Simulation summary

At the CHGNet 0.3.0 (machine-learned potential) level, a sheet of WSeTe (+1.5% uniaxial strain along a shortest lattice vector) shows an energy relative to the unstrained cell of 1.289 meV/atom and a uniaxial stress, positive in tension of 0.792 N/m.
At the DFT (PBEsol) level, rhombohedral antimony (+2% biaxial strain in the (10-10) plane) shows an energy relative to the unstrained cell of 5.116 meV/atom and a mean in-plane stress, positive in tension of 1.332 GPa.
According to SevenNet-l3i5 (machine-learned potential), B2 RuAl in Pm-3m (+0.8% uniaxial strain along [110]) has an energy relative to the unstrained cell of 0.420 meV/atom and a uniaxial stress, positive in tension of 1.230 GPa.
According to PBE+D3(BJ), rock-salt MgS in Fm-3m (+1% biaxial strain in the (001) plane) has an energy relative to the unstrained cell of 2.054 meV/atom and a mean in-plane stress, positive in tension of 1.760 GPa.
According to DFT (PBEsol), monoclinic Zn$_{2}$MgTe$_{3}$ in Cm (+3% uniaxial strain along [100], other dimensions held) has an energy relative to the unstrained cell of 5.919 meV/atom and a uniaxial stress, positive in tension of 2.090 GPa.
At the PBEsol+D3 level, cubic aurous sulfide in Pn$\bar{3}$m (+2% biaxial strain in the (001) plane) shows an energy relative to the unstrained cell of 0.289 meV/atom and a mean in-plane stress, positive in tension of 0.088 GPa.
According to PET-MAD-S 1.6 (machine-learned potential), zinc-blende InP in F-43m (-1.5% biaxial strain in the (001) plane) has an energy relative to the unstrained cell of 2.990 meV/atom and a mean in-plane stress, positive in tension of -1.252 GPa.
At the DFT (LDA) level, Ca$_{3}$PCl$_{3}$ perovskite (+3% biaxial strain in the (001) plane, other dimensions held) shows an energy relative to the unstrained cell of 16.29 meV/atom and a mean in-plane stress, positive in tension of 3.236 GPa.